DFT results

Compound	Space group	System	Functional	Remark	Result
kesterite Ag2GeS4Zn	-	germanium vacancy, in the growth that favours it most	r2SCAN with HSE06 band edges	further charges may be stable	formation energy with Fermi level at valence band top (charge -4) 10.05 eV
intermetallic CaCu	Cmcm	-	GGA-PBEsol	-	resistivity at 300 K 8.7 μΩ cm
intermetallic Mg2IrCu3	R-3m	neutral iridium-on-magnesium antisite defect, 24-atom cell, from the pure elements	MACE-MPA-0 (machine-learned potential)	-	formation energy 1.39 eV
calcium silver phosphide CaAg4P2	R-3m	-	r²SCAN	-	absorption of a small sphere in water (400 to 700 nm) 12 μm²/μm³; absorption of a small sphere in water (700 to 1350 nm) 1.6 μm²/μm³
C8H8N4O2S	Cc	-	r2SCAN+rVV10	-	elastic constant (C46) -2.2 GPa
intermetallic Sc3ZrCo2	Pmc21	-	r²SCAN	-	volume 18.2 Å³/atom
La2Rh3Sn5	Ibam	-	r²SCAN	-	hydrostatic bulk modulus 101 GPa
P63/mmc BaNiO3(10-10) on P63mc AlN(11-20)	-	-	r2SCAN+rVV10	-	work of separation 0.932 J/m²; shortest distance across 1.97 Å; interface dipole -2.66 eV
zinc-blende MgS	-	fluorine at the sulfur position	r2SCAN with HSE06 band edges	-	emission width at 300 K (hole capture at charge 0) 0.54 eV
AsPrS	Pnma	-	HSE	-	undoped Seebeck coefficient with scattering by density of states (600 K) -18 μV/K; undoped Seebeck coefficient with scattering by density of states (900 K) -4 μV/K
BaI2·2H2O	C2/c	-	r²SCAN	-	elastic constant (C11) 40.9 GPa; elastic constant (C12) 19.3 GPa; elastic constant (C13) 14.4 GPa; elastic constant (C22) 34.6 GPa; elastic constant (C23) 15.8 GPa; elastic constant (C33) 39.9 GPa
cesium tantalum nickel sulfide CsTaNiS3	P21/m	-	r²SCAN	-	states at the Fermi level per eV per atom of its element (Ni 3d) 0.22; states at the Fermi level per eV per atom of its element (Ta 5d) 0.13; states at the Fermi level per eV per atom of its element (S 3p) 0.040
intermetallic Ba12Rh2Ag5	C2/m	-	r²SCAN	-	states at the Fermi level 0.65 per eV per atom
lithium iridium oxide Li8IrO6	R-3	-	PBEsol+U	-	highest polar longitudinal frequency 734 cm-1
intermetallic TaPd4Au3	C2/m	-	r²SCAN	-	interband ε2 (3 eV) 17; interband ε2 (5 eV) 7.0
Sc2TiO5	Cmcm	-	G0W0 with the Bethe-Salpeter equation (from r2SCAN)	-	energy of the lowest direct exciton by G0W0 and the Bethe-Salpeter equation 4.42 eV; computed binding energy of the exciton that the optical gap counts 1.06 eV
TiAl3 (001) contact to ZrMo2O8 (001)	-	-	r2SCAN+rVV10 with HSE06 band edges	this method failed a lab check: a barrier's change between two metals on one substrate	electron barrier 0.364 eV; hole barrier 3.97 eV
LaBiCu2O2Se2	P4mm	N on Se's site, site 1a at 0 0 0.48, in the growth that favours it most	r2SCAN with HSE06 band edges	-	formation energy with Fermi level at valence band top (charge -1) 4.03 eV
zinc-blende AsB	-	lithium interstitial, in the growth that favours it most	r2SCAN with HSE06 band edges	-	formation energy with Fermi level in mid gap 2.34 eV
intermetallic Sc2FeAl3	P63/mmc	-	r2SCAN with spin–orbit coupling	-	orbital moments (spins along [120], Sc) -0.003 μB; orbital moments (spins along a, Sc) 0.000 μB
AtBi	C2/m	-	HSE06+D3(BJ)	-	computed widest gap near the Fermi level 0.787 eV; computed gap between filled and empty levels 0.787 eV
Sr4RhTaO8	Cmmm	La on Sr's site, site 4i at 0 0.35 0	r2SCAN with HSE06 band edges	-	emission width at 300 K (hole capture at charge 0) 0.70 eV
titanium iridium nitride Ti3IrN	Pm-3m	-	r²SCAN	-	interband ε2 (3 eV) 21; interband ε2 (5 eV) 10
NbIrNiAl	P42/mmc	-	PET-OMat-S (machine-learned potential)	-	lowest optical phonon at the zone centre (negative if imaginary) -101.0 cm⁻¹